Calculated properties

1. orthorhombic PtSi: PBEsol volume of the conventional unit cell 119.1 Å³, number of atoms in the cell 8, volume per atom 14.89 Å³
2. Pt2PdGa in P4/mmm: HISS+SOC unit cell volume (4 atoms) 58.53 Å³, volume per atom 14.63 Å³
3. YRbTe2 in R-3m, no. 166: PBEsol unit cell volume (hexagonal axes, Z = 3) 431.1 Å³, volume per atom 35.92 Å³
4. Sc2BaS4 in P21/m, no. 11: r2SCAN+rVV10 volume of the unit cell (14 atoms) 357.1 Å³
5. In6PSb5 in Pmmm, no. 47: r²SCAN unit cell volume 311.1 Å³, number of atoms in the cell 12
6. InTlKF7 in Amm2, no. 38: PBEsol unit cell volume (20 atoms) 316.6 Å³, volume per atom 15.83 Å³
7. SnY2CaO6 in R3, no. 146: r²SCAN cell volume (hexagonal axes) 416.5 Å³, number of formula units Z 3
8. Pt4Ru in R-3m, no. 166: r²SCAN conventional cell volume (hexagonal axes, 15 atoms) 223.9 Å³
9. Al6IrCa in P4/mmm, no. 123: PBEsol unit cell volume 153.2 Å³, number of atoms in the cell 8
10. FeNiP in Pnma: PBE unit cell volume (Z = 4) 132.2 Å³, volume per atom 11.02 Å³
11. MgY3Al2 in P4/mmm: PBEsol unit cell volume 143.2 Å³, number of atoms in the cell 6
12. BaTiF6 in R-3m: HSE06 unit cell volume (hexagonal axes, 24 atoms) 350.4 Å³
13. InH2F5 in P-1, no. 2: optB86b-vdW volume of the unit cell (Z = 2) 197.8 Å³
14. AlFeAc2O6 in Fm-3m, no. 225: HSE06 volume of the conventional unit cell 477.6 Å³, number of atoms in the cell 40, volume per atom 11.94 Å³
15. N2S7 in P-1, no. 2: r2SCAN+D3(BJ) unit cell volume (18 atoms) 379.7 Å³
16. InCuSTe in I212121, no. 24: optPBE-vdW unit-cell volume (16 atoms) 427.9 Å³
17. CoCa2O3 in Immm, no. 71: r²SCAN conventional cell volume (Z = 2) 147.7 Å³, volume per atom 12.31 Å³
18. MnTe2 in P-3m1, no. 164: BEEF-vdW volume of the conventional unit cell (Z = 1) 82.36 Å³, volume per atom 27.45 Å³
19. ZrNa2I6 in R-3, no. 148: r2SCAN+rVV10 unit cell volume (hexagonal axes, 27 atoms) 1017 Å³
20. MnCuTe4 in P21/c, no. 14: r2SCAN+rVV10 volume of the unit cell 304.7 Å³, number of formula units Z 2
21. ordered Hf0.5Zr0.5VO4 in C222, no. 21: PBEsol cell volume (24 atoms) 295.8 Å³, volume per atom 12.32 Å³
22. Pd in Fm-3m: PET-MAD-S 1.6 (machine-learned potential) conventional cell volume 59.56 Å³, number of atoms in the cell 4
23. SnCu2Tl2S4 in Ibam, no. 72: r2SCAN+rVV10 volume of the unit cell (Z = 4) 805.3 Å³
24. Sn3Ag4Ba2P in P-4m2, no. 115: PBEsol unit cell volume 247.2 Å³, number of atoms in the cell 10